DFT results

Task: estimate the HSE06 hybrid DFT result for rhombohedral Ti-V-W compound Ti$_2$V$_3$W (space group R-3m).
Answer: volume of the conventional unit cell (hexagonal axes, Z = 3) 272.3 Å³

Q: What does r2SCAN meta-GGA give for monoclinic sodium gallium fluoride Na$_2$GaF$_5$ (space group C2/m)?
A: The unit cell volume is 206.6 Å³, the number of atoms in the cell is 16 and the volume per atom is 12.91 Å³.

Task: estimate the r2SCAN meta-GGA result for TbMo6Se8 (space group R-3).
Answer: volume of the unit cell (hexagonal axes) 927.0 Å³ and number of atoms in the cell 45

Task: estimate the SOGGA result for tetragonal silver copper indium telluride AgCuIn$_2$Te$_4$ (space group I-42m).
Answer: cell volume (16 atoms) 493.3 Å³

Task: estimate the r2SCAN meta-GGA result for Pb7Si4C3 (space group R3m).
Answer: unit cell volume (hexagonal axes) 1035 Å³, number of atoms in the cell 42 and volume per atom 24.65 Å³

Q: What does GFN1-xTB (tight binding) give for diamond-cubic Ge (space group Fd-3m)?
A: The unit-cell volume (8 atoms) is 195.1 Å³.

Q: What does DFT (PBEsol) give for orthorhombic Ti-V compound TiV (space group Cmmm)?
A: The conventional cell volume (Z = 2) is 58.91 Å³.

Q: What does HSE06 hybrid DFT give for BaPdTe (space group F-43m)?
A: The volume of the conventional unit cell (Z = 4) is 362.0 Å³.

Task: estimate the r2SCAN meta-GGA result for tetragonal lanthanum gold aluminum germanide La$_2$Au$_3$Al$_4$Ge (space group P-4m2).
Answer: unit-cell volume 206.8 Å³ and number of formula units Z 1

Q: What does r²SCAN+rVV10 give for trigonal Si$_{16}$Sb$_8$As$_{30}$Te$_9$ (space group P-3)?
A: The volume of the conventional unit cell (63 atoms) is 1679 Å³.

Task: estimate the PET-OMAD-S+D3(BJ) (machine-learned potential) result for orthorhombic Ga$_4$NPAs$_2$ (space group Aem2).
Answer: cell volume V 578.3 Å³ and number of formula units Z 4

Q: What does DFT (PBE) give for GeSe2 (space group P42/mnm)?
A: The unit cell volume (Z = 2) is 146.6 Å³.

Q: What does r²SCAN+rVV10 give for orthorhombic Ba-Pr-Cu compound BaPr$_2$Cu$_2$ (space group Cmmm)?
A: The unit-cell volume (10 atoms) is 305.6 Å³ and the volume per atom is 30.56 Å³.

Task: estimate the DFT (PBE) result for trigonal strontium tin selenide Sr$_3$SnSe (space group P3m1).
Answer: unit cell volume 203.6 Å³ and number of atoms in the cell 5

Q: What does HSE06 hybrid DFT give for trigonal silver zirconium selenide AgZrSe$_2$ (space group P-3m1)?
A: The cell volume V is 86.55 Å³, the number of formula units Z is 1 and the volume per atom is 21.64 Å³.

Q: What does HISS give for orthorhombic zinc silicide Zn$_3$Si (space group Pmm2)?
A: The volume of the conventional unit cell is 61.66 Å³ and the number of atoms in the cell is 4.

Q: What does DFT (PBEsol) give for CuNiZn2S8 (space group P-1)?
A: The unit-cell volume (Z = 1) is 190.7 Å³.

Task: estimate the vdW-DF2 result for orthorhombic mercuric sulfate (space group Pmn2$_1$).
Answer: volume of the conventional unit cell 168.8 Å³ and number of atoms in the cell 12

Q: What does SevenNet-l3i5 (machine-learned potential) give for BiNbSb2O10 (space group Pm)?
A: The volume of the conventional unit cell is 206.4 Å³, the number of formula units Z is 1 and the volume per atom is 14.74 Å³.

Task: estimate the DFT (PBEsol) result for monoclinic magnesium aluminum cadmium sulfide Mg$_2$Al$_2$CdS$_6$ (space group C2/m).
Answer: unit cell volume (22 atoms) 401.4 Å³ and volume per atom 18.25 Å³

Task: estimate the MACE-MPA-0 (machine-learned potential) result for monoclinic Mg-Ni-Pd-Cu compound Mg$_8$Ni$_5$PdCu$_2$ (space group P2/m).
Answer: volume of the unit cell 237.2 Å³ and number of atoms in the cell 16

Task: estimate the DFT-LDA result for rhombohedral MgCd$_3$SeS$_3$ (space group R3m).
Answer: volume of the unit cell (hexagonal axes) 578.8 Å³ and number of formula units Z 3

Q: What does r²SCAN+rVV10 give for K5TlP2S (space group Imm2)?
A: The volume of the conventional unit cell is 660.4 Å³ and the number of formula units Z is 2.

Task: estimate the r2SCAN meta-GGA result for trigonal Np$_2$N$_2$Se (space group P-3m1).
Answer: unit cell volume (Z = 1) 89.10 Å³